Computed values

r2SCAN+rVV10 gives SbNS2F6 (C2/m, #12) a ⟨q_Bader⟩(Sb) of 3.39 e, a ⟨q_Bader⟩(N) of -1.50 e, a ⟨q_Bader⟩(S) of 1.22 e and a ⟨q_Bader⟩(F) of -0.72 e. r2SCAN predicts that Ca6Pd5Zn (Immm) has a ⟨q_Bader⟩(Ca) of 1.33 e, a ⟨q_Bader⟩(Pd) of -1.43 e and a ⟨q_Bader⟩(Zn) of -0.82 e. r2SCAN+rVV10 predicts that As2P (C2/m) has a ⟨q_Bader⟩(As) of 0.10 e and a ⟨q_Bader⟩(P) of -0.21 e. r2SCAN+U gives CaNi(SeO4)2 (R-3) a ⟨q_Bader⟩(Ca) of 1.71 e, a ⟨q_Bader⟩(Ni) of 1.44 e, a ⟨q_Bader⟩(Se) of 2.94 e and a ⟨q_Bader⟩(O) of -1.13 e.